r2SCAN+U gives CaYMo$_2$O$_8$ (I$\bar{4}$, tetragonal) an EFG tensor eigenvalue V$_{zz}$ for Ca of -1.43 ×10²¹ V/m², an EFG asymmetry (Ca) of 0.00, an absolute value of the nuclear quadrupole coupling constant of calcium of 1.41 MHz, a frequency of the uppermost Ca NQR line of 0.301 MHz, an EFG tensor eigenvalue V$_{zz}$ for Y of 3.25 ×10²¹ V/m² and an EFG asymmetry (Y) of 0.00.
DFT-r2SCAN predicts that Fe$_2$CuAl$_2$ (R$\bar{3}$m, rhombohedral) has an EFG tensor eigenvalue V$_{zz}$ for Fe of 1.65 ×10²¹ V/m², an EFG asymmetry (Fe) of 0.00, an EFG tensor eigenvalue V$_{zz}$ for Cu of -4.42 ×10²¹ V/m², an EFG asymmetry (Cu) of 0.00, an absolute value of the nuclear quadrupole coupling constant of copper of 23.5 MHz and a frequency of the uppermost Cu NQR line of 11.8 MHz.
DFT-r2SCAN gives Ac$_3$O$_4$At (P4/mmm, tetragonal) an EFG tensor eigenvalue V$_{zz}$ for O of -0.82 ×10²¹ V/m², an EFG asymmetry (O) of 0.05, an absolute value of the nuclear quadrupole coupling constant of oxygen of 0.509 MHz, a frequency of the uppermost O NQR line of 0.153 MHz, an EFG tensor eigenvalue V$_{zz}$ for At of -1.58 ×10²¹ V/m² and an EFG asymmetry (At) of 0.00.
DFT-r2SCAN gives LaUZn$_2$Sb$_2$O$_2$ (P4mm, tetragonal) an EFG tensor eigenvalue V$_{zz}$ for La of 9.75 ×10²¹ V/m², an EFG asymmetry (La) of 0.25, an absolute value of the nuclear quadrupole coupling constant of lanthanum of 48.6 MHz, a frequency of the uppermost La NQR line of 10.3 MHz, an EFG tensor eigenvalue V$_{zz}$ for Zn of -1.16 ×10²¹ V/m² and an EFG asymmetry (Zn) of 0.67.
DFT-r2SCAN predicts that LaRh$_4$B$_4$ (P4$_2$/n, tetragonal) has an EFG tensor eigenvalue V$_{zz}$ for La of 15.5 ×10²¹ V/m², an EFG asymmetry (La) of 0.00, an absolute value of the nuclear quadrupole coupling constant of lanthanum of 77.2 MHz, a frequency of the uppermost La NQR line of 16.5 MHz, an EFG tensor eigenvalue V$_{zz}$ for Rh of 3.23 ×10²¹ V/m² and an EFG asymmetry (Rh) of 0.97.
DFT-r2SCAN gives CrNi$_3$Rh$_{12}$ (P4/mmm, tetragonal) an EFG tensor eigenvalue V$_{zz}$ for Cr of -0.38 ×10²¹ V/m², an EFG asymmetry (Cr) of 0.00, an absolute value of the nuclear quadrupole coupling constant of chromium of 1.37 MHz and a frequency of the uppermost Cr NQR line of 0.686 MHz.
DFT-r2SCAN predicts that MgSn$_2$F$_6$ (P2$_1$/c, monoclinic) has an EFG tensor eigenvalue V$_{zz}$ for Mg of 0.32 ×10²¹ V/m², an EFG asymmetry (Mg) of 0.24, an absolute value of the nuclear quadrupole coupling constant of magnesium of 1.53 MHz, a frequency of the uppermost Mg NQR line of 0.455 MHz, an EFG tensor eigenvalue V$_{zz}$ for Sn of -23.7 ×10²¹ V/m² and an EFG asymmetry (Sn) of 0.08.
r2SCAN+U gives Tl4CaMn3F12 (Im-3m) an EFG tensor eigenvalue V$_{zz}$ for Tl of 1.57 ×10²¹ V/m², an EFG asymmetry (Tl) of 0.00, an EFG tensor eigenvalue V$_{zz}$ for Ca of 0.00 ×10²¹ V/m², an EFG tensor eigenvalue V$_{zz}$ for Mn of -2.01 ×10²¹ V/m², an EFG asymmetry (Mn) of 0.00 and an absolute value of the nuclear quadrupole coupling constant of manganese of 16.0 MHz.
DFT-r2SCAN predicts that Sc$_2$ZrRh (Imm2, orthorhombic) has an EFG tensor eigenvalue V$_{zz}$ for Zr of 9.57 ×10²¹ V/m², an EFG asymmetry (Zr) of 0.42, an absolute value of the nuclear quadrupole coupling constant of zirconium of 40.7 MHz, a frequency of the uppermost Zr NQR line of 11.8 MHz, an EFG tensor eigenvalue V$_{zz}$ for Rh of -10.3 ×10²¹ V/m² and an EFG asymmetry (Rh) of 0.08.
r2SCAN+rVV10 predicts that SrCa$_2$PbS$_4$ (Imma, orthorhombic) has an EFG tensor eigenvalue V$_{zz}$ for Sr of 1.25 ×10²¹ V/m², an EFG asymmetry (Sr) of 0.09, an absolute value of the nuclear quadrupole coupling constant of strontium of 9.21 MHz, a frequency of the uppermost Sr NQR line of 1.53 MHz, an EFG tensor eigenvalue V$_{zz}$ for Pb of -0.75 ×10²¹ V/m² and an EFG asymmetry (Pb) of 0.36.
DFT-r2SCAN gives ScMnAu$_4$ (P4/mmm, tetragonal) an EFG tensor eigenvalue V$_{zz}$ for Sc of -0.26 ×10²¹ V/m², an EFG asymmetry (Sc) of 0.00, an absolute value of the nuclear quadrupole coupling constant of scandium of 1.39 MHz, a frequency of the uppermost Sc NQR line of 0.299 MHz, an EFG tensor eigenvalue V$_{zz}$ for Mn of -0.70 ×10²¹ V/m² and an EFG asymmetry (Mn) of 0.00.
DFT-r2SCAN gives Ca$_2$MgNi$_{16}$ (R3m, rhombohedral) an EFG tensor eigenvalue V$_{zz}$ for Mg of 1.15 ×10²¹ V/m², an EFG asymmetry (Mg) of 0.00, an absolute value of the nuclear quadrupole coupling constant of magnesium of 5.55 MHz and a frequency of the uppermost Mg NQR line of 1.67 MHz.
DFT-r2SCAN gives Hf$_6$RhZn$_5$ (Immm, orthorhombic) an EFG tensor eigenvalue V$_{zz}$ for Rh of -0.60 ×10²¹ V/m² and an EFG asymmetry (Rh) of 0.84.
DFT-r2SCAN gives Sr$_2$Ag$_5$Zn$_{12}$ (R$\bar{3}$m, rhombohedral) an EFG tensor eigenvalue V$_{zz}$ for Sr of 0.39 ×10²¹ V/m², an EFG asymmetry (Sr) of 0.00, an absolute value of the nuclear quadrupole coupling constant of strontium of 2.84 MHz and a frequency of the uppermost Sr NQR line of 0.474 MHz.
DFT-r2SCAN gives NaTlSiO4 (Pnma) an EFG tensor eigenvalue V$_{zz}$ for Na of 1.18 ×10²¹ V/m², an EFG asymmetry (Na) of 0.31, an absolute value of the nuclear quadrupole coupling constant of sodium of 2.98 MHz, a frequency of the uppermost Na NQR line of 1.51 MHz, an EFG tensor eigenvalue V$_{zz}$ for Tl of 21.6 ×10²¹ V/m² and an EFG asymmetry (Tl) of 0.62.
DFT-r2SCAN predicts that Li2CaSiSe4 (I-42m) has an EFG tensor eigenvalue V$_{zz}$ for Li of 0.186 ×10²¹ V/m², an EFG asymmetry (Li) of 0.00, an absolute value of the nuclear quadrupole coupling constant of lithium of 0.180 MHz, a frequency of the uppermost Li NQR line of 0.090 MHz, an EFG tensor eigenvalue V$_{zz}$ for Ca of -0.91 ×10²¹ V/m² and an EFG asymmetry (Ca) of 0.00.
DFT-r2SCAN gives BaZn$_2$O$_3$ (Immm, orthorhombic) an EFG tensor eigenvalue V$_{zz}$ for Ba of 7.44 ×10²¹ V/m², an EFG asymmetry (Ba) of 0.31, an absolute value of the nuclear quadrupole coupling constant of barium of 42.4 MHz, a frequency of the uppermost Ba NQR line of 21.6 MHz, an EFG tensor eigenvalue V$_{zz}$ for Zn of 1.45 ×10²¹ V/m² and an EFG asymmetry (Zn) of 0.04.
DFT-r2SCAN predicts that AgCrSnSe$_3$ (Cmcm, orthorhombic) has an EFG tensor eigenvalue V$_{zz}$ for Sn of -14.7 ×10²¹ V/m² and an EFG asymmetry (Sn) of 0.27.
DFT-r2SCAN gives MgCu$_2$Ga$_4$ (C2/m, monoclinic) an EFG tensor eigenvalue V$_{zz}$ for Mg of -1.20 ×10²¹ V/m², an EFG asymmetry (Mg) of 0.81, an absolute value of the nuclear quadrupole coupling constant of magnesium of 5.75 MHz, a frequency of the uppermost Mg NQR line of 1.57 MHz, an EFG tensor eigenvalue V$_{zz}$ for Cu of -1.82 ×10²¹ V/m² and an EFG asymmetry (Cu) of 0.58.
DFT-r2SCAN predicts that CsBr$_2$F$_7$ (P2$_1$/c, monoclinic) has an EFG tensor eigenvalue V$_{zz}$ for Cs of 2.37 ×10²¹ V/m², an EFG asymmetry (Cs) of 0.63, an absolute value of the nuclear quadrupole coupling constant of cesium of 0.196 MHz and a frequency of the uppermost Cs NQR line of 0.040 MHz.
r2SCAN+rVV10 predicts that C$_{19}$H$_{15}$N$_3$OS (P2$_1$, monoclinic) has an EFG tensor eigenvalue V$_{zz}$ for O of -17.3 ×10²¹ V/m², an EFG asymmetry (O) of 0.16, an absolute value of the nuclear quadrupole coupling constant of oxygen of 10.7 MHz, a frequency of the uppermost O NQR line of 3.20 MHz, an EFG tensor eigenvalue V$_{zz}$ for S of -21.8 ×10²¹ V/m² and an EFG asymmetry (S) of 0.83.
DFT-r2SCAN predicts that Cu$_2$AgGa$_8$ (C2/m, monoclinic) has an EFG tensor eigenvalue V$_{zz}$ for Cu of 1.50 ×10²¹ V/m², an EFG asymmetry (Cu) of 0.65, an absolute value of the nuclear quadrupole coupling constant of copper of 7.97 MHz, a frequency of the uppermost Cu NQR line of 4.25 MHz, an EFG tensor eigenvalue V$_{zz}$ for Ag of -9.39 ×10²¹ V/m² and an EFG asymmetry (Ag) of 0.17.
DFT-r2SCAN predicts that RbNa2TaO4 (I-42m) has an EFG tensor eigenvalue V$_{zz}$ for O of -0.61 ×10²¹ V/m², an EFG asymmetry (O) of 0.18, an absolute value of the nuclear quadrupole coupling constant of oxygen of 0.379 MHz and a frequency of the uppermost O NQR line of 0.113 MHz.
r2SCAN+rVV10 predicts that Hg$_2$TaF$_6$ (Cmmm, orthorhombic) has an EFG tensor eigenvalue V$_{zz}$ for Ta of 5.23 ×10²¹ V/m², an absolute value of the nuclear quadrupole coupling constant of tantalum of 401 MHz and a frequency of the uppermost Ta NQR line of 85.8 MHz.